{"formula": "monoclinic Sc₆CN₂", "sg": "C2/m", "case": "neutral point defect V_C, in the carbon-rich limit", "xc": "r2SCAN meta-GGA", "unrelaxed formation energy [eV]": 2.62}
{"formula": "C16H8In2O10", "sg": "I4122", "xc": "r2SCAN+rVV10", "formation energy [eV/atom]": -0.63}
{"formula": "monoclinic Na₂P₂S₆", "sg": "P2₁/m", "xc": "r2SCAN meta-GGA", "mean Bader basin volume (Na) [Å³]": 10.2, "mean Bader basin volume (P) [Å³]": 10.3, "mean Bader basin volume (S) [Å³]": 33.3}
{"formula": "orthorhombic Hg₂ZnSeTe₂", "sg": "Imm2", "xc": "Stillinger-Weber (force field)", "lowest optical phonon at the zone centre (negative if imaginary) [cm⁻¹]": 47.40}
{"formula": "tetragonal ScZnGa₂", "sg": "P4/mmm", "xc": "r2SCAN meta-GGA", "nearest neighbours (Sc–Ga) [Å]": 2.85, "nearest neighbours (Zn–Ga) [Å]": 2.85}
{"formula": "monoclinic NiPdS₄", "sg": "C2/c", "case": "at 300 kelvin", "xc": "r2SCAN+rVV10", "frequency below which heat is carried (50%) [cm-1]": 49, "frequency below which heat is carried (90%) [cm-1]": 141}
{"formula": "cubic UIn₃", "sg": "Pm-3m", "case": "(111) surface, UIn₃-terminated, with UIn₃ beneath", "xc": "r2SCAN meta-GGA", "tensile surface stress averaged over directions [N/m]": 0.8}
{"formula": "ScAuGe", "sg": "P63mc", "case": "+1% uniaxial strain along [11-20]", "xc": "DFT (PBEsol)", "density of states within about 0.2 eV of the Fermi level [states/eV per atom]": 0.307, "Drude plasma energy (mean over directions) [eV]": 1.504, "resistivity times mean free path, ρλ (mean over directions) [10⁻¹⁶ Ω m²]": 74.12, "energy relative to the unstrained cell [meV/atom]": 0.728, "uniaxial stress, positive in tension [GPa]": 1.282}
{"formula": "rhombohedral Ni₃Se₂", "sg": "R32", "xc": "r2SCAN meta-GGA", "highest phonon energy [meV]": 35}
{"formula": "monoclinic Mg₃Se₂S", "sg": "Cc", "case": "point defect V_Mg, site 4a: 0.02 0.42 0.01", "xc": "r2SCAN+rVV10 with HSE06 band edges", "remark": "further charges may be stable", "emission width at 300 K (electron capture at charge -1) [eV]": 0.43}
{"formula": "orthorhombic Ag₂HgSnTe₂Se₂", "sg": "Fmm2", "xc": "r2SCAN with spin–orbit coupling", "remark": "The undoped crystal's own electrons and holes change the coefficient by 10 μV/K or more up to 10¹⁹ per cm³ at 300 K, up to 10²⁰ at 600 K and up to 10²⁰ at 900 K, and the second set's often at heavier doping and lower temperature too. Those values, of which some even have their sign reversed, hang on the overlap, and on giving electrons and holes the same relaxation time. r2SCAN can close a real gap. HSE06 gives these bands a gap of 0.12 eV", "undoped Seebeck coefficient (a, 300 K) [μV/K]": 30, "undoped Seebeck coefficient (a, 600 K) [μV/K]": 29, "undoped Seebeck coefficient (a, 900 K) [μV/K]": 30, "undoped Seebeck coefficient (b, 300 K) [μV/K]": -106, "undoped Seebeck coefficient (b, 600 K) [μV/K]": -133, "undoped Seebeck coefficient (b, 900 K) [μV/K]": -137}
{"formula": "K2CaCl4", "sg": "C2/m", "case": "+2% biaxial strain in the (010) plane", "xc": "DFT (PBEsol)", "remark": "without LO-TO splitting", "highest zone-center phonon [cm-1]": 236}
{"formula": "rhombohedral AlGe₂P", "sg": "R3m", "xc": "r2SCAN meta-GGA", "shear modulus [GPa]": 53, "Young's modulus [GPa]": 130}
{"formula": "rhombohedral ZrFe₆Ge₄", "sg": "R-3m", "xc": "r2SCAN meta-GGA", "volume [Å³/atom]": 13.7}
{"formula": "monoclinic ScSe₂", "sg": "C2/m", "xc": "r2SCAN meta-GGA", "density [g/cm³]": 4.59, "energy above competing phases [meV/atom]": 58, "cohesive energy [eV/atom]": 4.61}
{"formula": "monoclinic Be₂B₂O₅", "sg": "P2₁", "xc": "evGW0 from r2SCAN", "least direct gap by evGW0 [eV]": 12.34}